Computed values

| Crystal | Space group | Method | Result |
|---|---|---|---|
| potassium lead indium bromide K$_{2}$PbInBr$_{5}$ | Cmc2$_{1}$ | r²SCAN+rVV10 | mean K Bader volume 22.0 Å³; mean Pb Bader volume 25.4 Å³; mean In Bader volume 35.1 Å³; mean Br Bader volume 43.1 Å³ |
| barium calcium zinc antimonide BaCaZnSb$_{2}$ | Cmc2$_{1}$ | r²SCAN and r²SCAN+rVV10 | electronic contribution to the dielectric constant 11.1; ionic dielectric constant ε$_{ion}$ 7.19; real part of the refractive index 3.33; double refraction 0.080; electronic zero-frequency reflectivity R(0) 0.290; optical polarizability 28.6 Å³ per formula unit |